With r²SCAN, we obtain for MgCr2Ir3 (P4/mmm) a color coordinate L* of 82, a CIE 1976 a* coordinate of 2, a CIELAB b* of 3 and a C* (CIELAB color) of 4.

With r²SCAN, we obtain for Ta$_{5}$Ni (No. 12) a color coordinate L* of 83, a CIE 1976 a* coordinate of 1, a CIELAB b* of 4 and a C* (CIELAB color) of 4.

With r²SCAN+U, we obtain for LaCu$_{3}$Rh$_{4}$O$_{12}$ (No. 204) a color coordinate L* of 68, a CIE 1976 a* coordinate of -3, a CIELAB b* of 1 and a C* (CIELAB color) of 3.

With r²SCAN, we obtain for VFeIrAl (No. 216) a color coordinate L* of 78, a CIE 1976 a* coordinate of 3, a CIELAB b* of -2 and a C* (CIELAB color) of 4.

Calculations on GdTl$_{3}$ (No. 221) with r²SCAN yield a color coordinate L* of 88, a CIE 1976 a* coordinate of -1, a CIELAB b* of 7 and a C* (CIELAB color) of 8.

With r²SCAN+rVV10, we obtain for PdTe2 (C2/m) a color coordinate L* of 84, a CIE 1976 a* coordinate of 0.00, a CIELAB b* of 5 and a C* (CIELAB color) of 5.

Calculations on AgNiTe (No. 216) with r²SCAN yield a color coordinate L* of 66, a CIE 1976 a* coordinate of 0.00, a CIELAB b* of -18 and a C* (CIELAB color) of 18.

With r²SCAN, we obtain for Hf$_{2}$MnPd (No. 123) a color coordinate L* of 76, a CIE 1976 a* coordinate of 1, a CIELAB b* of -1 and a C* (CIELAB color) of 2.

With r²SCAN, we obtain for Ca2Pd3InGa4 (P-4m2) a color coordinate L* of 85, a CIE 1976 a* coordinate of 4, a CIELAB b* of 10 and a C* (CIELAB color) of 11.

Calculations on La$_{2}$Cu$_{2}$AsO$_{2}$S (No. 99) with r²SCAN yield a color coordinate L* of 53, a CIE 1976 a* coordinate of -5, a CIELAB b* of -3 and a C* (CIELAB color) of 6.

Calculations on InBi (F-43m) with r²SCAN+rVV10 yield a color coordinate L* of 68, a CIE 1976 a* coordinate of 3, a CIELAB b* of 1 and a C* (CIELAB color) of 3.

With r²SCAN, we obtain for YMg$_{3}$Cu (No. 107) a color coordinate L* of 81, a CIE 1976 a* coordinate of 2, a CIELAB b* of -4 and a C* (CIELAB color) of 5.